Simulation summary

Nb3Pd in Pm-3n / PET-OMAD-S (machine-learned potential) / average linear thermal expansion coefficient at 300 K: 7.843 ppm/°C / Grüneisen parameter at 300 K: 1.764 / Cp (300 K): 97.32 J/(mol K) / entropy S at T = 298.15 K: 147.68 J/(mol K)
CaAg2Au4Al in R-3m / r2SCAN / convex hull distance ΔE_hull: 100 meV per atom / energy of cohesion: 3.49 eV per atom / density of states at the Fermi energy: 0.22 per eV per atom / γ_bare: 4.24 mJ/(mol K²) / ρ: 12.08 g/cc / energy of formation including the spin-orbit interaction: -0.355 eV per atom
Ti3SbN in Cmcm / r2SCAN / convex hull distance ΔE_hull: 13 meV per atom / energy of cohesion: 5.39 eV per atom / density of states at the Fermi energy: 0.76 per eV per atom / γ_bare: 9.00 mJ/(mol K²) / ρ: 6.25 g/cc / energy of formation including the spin-orbit interaction: -1.114 eV per atom
La4As3Se in Cmmm, element: Se / r2SCAN, harmonic / first phonon band gap edge ratio from r2SCAN (upper/lower, 1 when there is no gap): 1 / zero-point energy EZP from r2SCAN phonons: 22.9 meV per atom / lattice vibrational entropy (r2SCAN, T = 298 K): 316.0 J/(mol K) / Se phonon band center from r2SCAN: 130 cm⁻¹ / Se-sublattice mean force constant at the r2SCAN level: 82 N/m / RMS displacement of Se along one axis at 0 K (r2SCAN): 0.0421 Å
VRuAgZn in F-43m, keeping the VRuRhZn lattice / PBEsol+DMFT / electronic heat capacity coefficient: 18.132 mJ/(mol K²)
TiRh2Cu in Pmmn / r2SCAN / convex hull distance ΔE_hull: 23 meV per atom / energy of cohesion: 5.43 eV per atom / density of states at the Fermi energy: 0.78 per eV per atom / γ_bare: 7.32 mJ/(mol K²) / ρ: 9.72 g/cc
Cr4GeC2As in P-6m2 / PBEsol+DMFT / electronic heat capacity coefficient: 28.024 mJ/(mol K²)
Nd2RuOsP2O2 in P-4m2 / r2SCAN (remark: 4f levels left out) / convex hull distance ΔE_hull: 0.0 meV per atom / density of states at the Fermi energy: 0.23 per eV per atom / γ_bare: 4.40 mJ/(mol K²) / ρ: 8.32 g/cc / energy of formation including the spin-orbit interaction: -2.097 eV per atom